* B2 Mg3 O8 Ti1 (P2_1/m): DFT-r2SCAN unit cell volume (28 atoms) 273.0 Å³, volume per atom 9.750 Å³